Computed values

Formula  Symmetry  Case  Functional  Remark  Result
CuCeGe  P6₃/mmc, No. 194  -  r2SCAN  -  ρλ along the worst axis 227 ×10⁻¹⁶ Ω m²; spin polarization of the current 2 %
YGdLi₂F₈  I-4, No. 82  -  r2SCAN  -  magnetisation μ0M 0.56 T
ordered Hg₀.₆Zn₀.₄S  I-4m2, No. 119  -  PBEsol  -  V/N 22.8 Å3/atom
AlGa3P3As  R3m  -  r²SCAN+SOC  -  calculated E_gap 1.73 eV
SnPd₂Mg₂  Immm, No. 71  -  r2SCAN  -  imaginary part of the interband dielectric function at 0.5 eV 28; imaginary part of the interband dielectric function at 0.75 eV 43; imaginary part of the interband dielectric function at 1 eV 25; imaginary part of the interband dielectric function at 1.25 eV 15; imaginary part of the interband dielectric function at 1.5 eV 13; imaginary part of the interband dielectric function at 2 eV 9.2
GaPt₂ScLa  I-4m2, No. 119  -  r2SCAN  -  DOS(EF) 0.82 per eV per atom
P-3m1 ThCu₂P₂(0001) on a P2₁/c La₂Si₂O₇(001) substrate  -  -  r²SCAN+rVV10  -  ideal work of separation 0.73 J/m^2; smallest cross-interface atomic separation 2.01 Å; interfacial dipole energy -0.01 eV
Ruddlesden-Popper ZrBa₂O₄  I4/mmm, No. 139  +2.25% shear strain between [110] and [001]  PBEsol  -  strain energy 1.168 meV per atom; stress in shear 1.002 GPa
Cs4PuF7  C2/m  -  r²SCAN+U  -  number of 2p electrons per fluorine atom in filled states 5.7; normalized first moment of the occupied F 2p projected density of states about the VBM -4.63 eV
Ca4PdN2  Cmcm  N vacancy  r²SCAN with HSE06 band edges  further charges may be stable  trap level Et − Ev (2+/+) 0.32 eV; trap depth Ec − Et (2+/+) 0.44 eV
Cs3Rb2UO6  C2/m  -  r2SCAN  -  ΔHf -2.15 eV per atom
OsLa₂KO₆  P2₁/c, No. 14  -  r2SCAN  -  E_coh with spin-orbit coupling 5.91 eV per atom
PrCsO₂  P6₃/mmc, No. 194  (0001) surface plane  r2SCAN  4f levels left out  valence band maximum below the vacuum level 2.24 eV
monoclinic barium magnesium disilicate  -  (001) surface plane, top layer Ba, then O, from the bulk band edges  HSE06  -  valence band maximum below the vacuum level 7.18 eV
Ga₄IrSc₅  P4/mmm, No. 123  -  r2SCAN  -  scandium 3d density of states at the Fermi energy per eV per scandium atom 0.50; iridium 5d density of states at the Fermi energy per eV per iridium atom 0.78; gallium 4s density of states at the Fermi energy per eV per gallium atom 0.043; gallium 4p density of states at the Fermi energy per eV per gallium atom 0.16
SrNb₂O₆ (strontium metaniobate)  Pbam, No. 55  -  r2SCAN  -  ΔHf -3.11 eV per atom